First-principles data

According to r²SCAN, Y4ZnGa3 (Imm2) has an energy above hull of 14 meV/atom, a cohesive energy of 3.97 eV/atom, a states at Fermi level of 0.58 per eV per atom, an unenhanced Sommerfeld coefficient of 10.88 mJ/(mol K²) and a density of 5.49 g/cm³.
According to r²SCAN, Rh2Ta9S6 (P-62m) has an energy above hull of 42 meV/atom, a cohesive energy of 6.73 eV/atom, a states at Fermi level of 0.38 per eV per atom, an unenhanced Sommerfeld coefficient of 15.3 mJ/(mol K²), a density of 10.67 g/cm³ and a formation energy with spin-orbit coupling of -0.833 eV/atom.
According to r²SCAN, Sr2Si (P63/mmc) has an energy above hull of 81 meV/atom, a cohesive energy of 3.14 eV/atom, a states at Fermi level of 0.04 per eV per atom, an unenhanced Sommerfeld coefficient of 0.30 mJ/(mol K²) and a density of 3.55 g/cm³.
At the r²SCAN level, Ca3Ru4Si4 (I-43m) shows an energy above hull of 39 meV/atom, a cohesive energy of 5.27 eV/atom, a states at Fermi level of 0.24 per eV per atom, an unenhanced Sommerfeld coefficient of 6.3 mJ/(mol K²) and a density of 5.20 g/cm³.
At the r²SCAN level, ScPdCuSn (F-43m) shows an energy above hull of 46 meV/atom, a cohesive energy of 4.45 eV/atom, a states at Fermi level of 0.34 per eV per atom, an unenhanced Sommerfeld coefficient of 3.24 mJ/(mol K²), a density of 8.20 g/cm³ and a formation energy with spin-orbit coupling of -0.623 eV/atom.
According to r²SCAN, TaW2Mo3 (P4/mmm) has an energy above hull of 1 meV/atom, a cohesive energy of 6.90 eV/atom, a states at Fermi level of 0.44 per eV per atom, an unenhanced Sommerfeld coefficient of 6.30 mJ/(mol K²), a density of 14.42 g/cm³ and a formation energy with spin-orbit coupling of -0.095 eV/atom.
At the r²SCAN level, SrAg2Au (R3m) shows an energy above hull of 71 meV/atom, a cohesive energy of 3.10 eV/atom, a states at Fermi level of 0.31 per eV per atom, an unenhanced Sommerfeld coefficient of 2.96 mJ/(mol K²), a density of 8.45 g/cm³ and a formation energy with spin-orbit coupling of -0.358 eV/atom.
According to r²SCAN+rVV10, Ag2PbInCl8 (P2/m) has an energy above hull of 57 meV/atom, a cohesive energy of 2.94 eV/atom, a states at Fermi level of 0.29 per eV per atom, an unenhanced Sommerfeld coefficient of 8.2 mJ/(mol K²), a density of 4.37 g/cm³ and a formation energy with spin-orbit coupling of -1.036 eV/atom.
At the r²SCAN level, ScCoPtAl (F-43m) shows an energy above hull of 27 meV/atom, a cohesive energy of 5.41 eV/atom, a states at Fermi level of 0.28 per eV per atom, an unenhanced Sommerfeld coefficient of 2.64 mJ/(mol K²), a density of 9.09 g/cm³ and a formation energy with spin-orbit coupling of -0.895 eV/atom.
At the r²SCAN level, MgFe4Rh5 (P4/mmm) shows an energy above hull of 5 meV/atom, a cohesive energy of 5.08 eV/atom, a states at Fermi level of 0.44 per eV per atom, an unenhanced Sommerfeld coefficient of 10.3 mJ/(mol K²) and a density of 9.24 g/cm³.
According to r²SCAN, Y5In (Cmmm) has an energy above hull of 66 meV/atom, a cohesive energy of 4.01 eV/atom, a states at Fermi level of 1.02 per eV per atom, an unenhanced Sommerfeld coefficient of 14.46 mJ/(mol K²) and a density of 5.06 g/cm³.
According to r²SCAN, TaWCrMn (F-43m) has an energy above hull of 129 meV/atom, a cohesive energy of 5.61 eV/atom, a states at Fermi level of 0.30 per eV per atom, an unenhanced Sommerfeld coefficient of 2.84 mJ/(mol K²), a density of 14.14 g/cm³ and a formation energy with spin-orbit coupling of 0.047 eV/atom.
According to r²SCAN, HfFe2Pd8 (C2/m) has an energy above hull of 49 meV/atom, a cohesive energy of 4.79 eV/atom, a states at Fermi level of 0.55 per eV per atom, an unenhanced Sommerfeld coefficient of 14.2 mJ/(mol K²), a density of 11.53 g/cm³ and a formation energy with spin-orbit coupling of -0.376 eV/atom.
According to r²SCAN, ScCoC (C2/m) has an energy above hull of 114 meV/atom, a cohesive energy of 5.77 eV/atom, a states at Fermi level of 0.36 per eV per atom, an unenhanced Sommerfeld coefficient of 2.55 mJ/(mol K²) and a density of 5.32 g/cm³.
At the r²SCAN level, ScHfPd6 (P4/mmm) shows an energy above hull of 0.0 meV/atom, a cohesive energy of 5.27 eV/atom, a states at Fermi level of 0.24 per eV per atom, an unenhanced Sommerfeld coefficient of 4.48 mJ/(mol K²), a density of 11.38 g/cm³ and a formation energy with spin-orbit coupling of -0.893 eV/atom.
According to r²SCAN, BaRh2Ga (R-3m) has an energy above hull of 48 meV/atom, a cohesive energy of 4.45 eV/atom, a states at Fermi level of 0.78 per eV per atom, an unenhanced Sommerfeld coefficient of 7.32 mJ/(mol K²) and a density of 7.21 g/cm³.
According to r²SCAN, Sc2HfFe (Cmcm) has an energy above hull of 128 meV/atom, a cohesive energy of 4.74 eV/atom, a states at Fermi level of 0.83 per eV per atom, an unenhanced Sommerfeld coefficient of 7.84 mJ/(mol K²), a density of 6.71 g/cm³ and a formation energy with spin-orbit coupling of 0.029 eV/atom.
At the r²SCAN level, ScNbCr4 (F-43m) shows an energy above hull of 205 meV/atom, a cohesive energy of 3.86 eV/atom, a states at Fermi level of 0.40 per eV per atom, an unenhanced Sommerfeld coefficient of 5.64 mJ/(mol K²) and a density of 6.41 g/cm³.
According to r²SCAN, Nb4Mo (I4/m) has an energy above hull of 5 meV/atom, a cohesive energy of 6.33 eV/atom, a states at Fermi level of 1.13 per eV per atom, an unenhanced Sommerfeld coefficient of 13.35 mJ/(mol K²) and a density of 8.89 g/cm³.
According to r²SCAN, Ba2SrRe2O9 (R-3m) has an energy above hull of 0.0 meV/atom, a cohesive energy of 5.84 eV/atom, a states at Fermi level of 0.30 per eV per atom, an unenhanced Sommerfeld coefficient of 9.8 mJ/(mol K²), a density of 7.66 g/cm³ and a formation energy with spin-orbit coupling of -2.514 eV/atom.
According to r²SCAN, MgAg6Ga (P-1) has an energy above hull of 75 meV/atom, a cohesive energy of 2.72 eV/atom, a states at Fermi level of 0.33 per eV per atom, an unenhanced Sommerfeld coefficient of 6.16 mJ/(mol K²) and a density of 8.54 g/cm³.
At the r²SCAN level, Gd2Sc2Ge2C (I4/mmm) shows an energy above hull of 0.0 meV/atom, a cohesive energy of 5.46 eV/atom, a states at Fermi level of 0.07 per eV per atom, an unenhanced Sommerfeld coefficient of 1.12 mJ/(mol K²) and a density of 6.30 g/cm³.
At the r²SCAN level, Ni14GaGe (P4/mmm) shows an energy above hull of 29 meV/atom, a cohesive energy of 4.59 eV/atom, a states at Fermi level of 1.13 per eV per atom, an unenhanced Sommerfeld coefficient of 42.7 mJ/(mol K²) and a density of 9.24 g/cm³.
At the r²SCAN+U level, Sr2CoFeO6 (Cmmm) shows an energy above hull of 39 meV/atom, a states at Fermi level of 0.15 per eV per atom, an unenhanced Sommerfeld coefficient of 3.6 mJ/(mol K²) and a density of 5.63 g/cm³.
According to r²SCAN, Ti4Zn2CN (P-3m1) has an energy above hull of 64 meV/atom, a cohesive energy of 5.14 eV/atom, a states at Fermi level of 0.51 per eV per atom, an unenhanced Sommerfeld coefficient of 9.68 mJ/(mol K²) and a density of 5.41 g/cm³.
At the r²SCAN+rVV10 level, Ba12Pd5Pt (C2/m) shows an energy above hull of 2 meV/atom, a cohesive energy of 3.52 eV/atom, a states at Fermi level of 0.45 per eV per atom, an unenhanced Sommerfeld coefficient of 18.9 mJ/(mol K²), a density of 4.89 g/cm³ and a formation energy with spin-orbit coupling of -0.447 eV/atom.
At the r²SCAN level, Co6Ge2B (Amm2) shows an energy above hull of 84 meV/atom, a cohesive energy of 4.73 eV/atom, a states at Fermi level of 0.58 per eV per atom, an unenhanced Sommerfeld coefficient of 12.33 mJ/(mol K²) and a density of 8.80 g/cm³.
According to r²SCAN, HfPtZn2 (Cmcm) has an energy above hull of 106 meV/atom, a cohesive energy of 4.33 eV/atom, a states at Fermi level of 0.52 per eV per atom, an unenhanced Sommerfeld coefficient of 4.92 mJ/(mol K²), a density of 12.82 g/cm³ and a formation energy with spin-orbit coupling of -0.585 eV/atom.
According to r²SCAN+rVV10, Sr3Rh2Sb4 (C2/m) has an energy above hull of 84 meV/atom, a cohesive energy of 4.06 eV/atom, a states at Fermi level of 0.43 per eV per atom, an unenhanced Sommerfeld coefficient of 9.18 mJ/(mol K²), a density of 6.58 g/cm³ and a formation energy with spin-orbit coupling of -0.878 eV/atom.
At the r²SCAN level, Zr2AlN (R-3m) shows an energy above hull of 112 meV/atom, a cohesive energy of 6.09 eV/atom, a states at Fermi level of 0.36 per eV per atom, an unenhanced Sommerfeld coefficient of 3.36 mJ/(mol K²) and a density of 5.65 g/cm³.
According to r²SCAN, Tl2CrUS4 (P2/m) has an energy above hull of 64 meV/atom, a cohesive energy of 4.19 eV/atom, a states at Fermi level of 0.32 per eV per atom, an unenhanced Sommerfeld coefficient of 6.00 mJ/(mol K²), a density of 7.09 g/cm³ and a formation energy with spin-orbit coupling of -1.041 eV/atom.
At the r²SCAN level, Mg2CoIn8 (P4/mmm) shows an energy above hull of 50 meV/atom, a cohesive energy of 2.50 eV/atom, a states at Fermi level of 0.40 per eV per atom, an unenhanced Sommerfeld coefficient of 10.3 mJ/(mol K²) and a density of 6.82 g/cm³.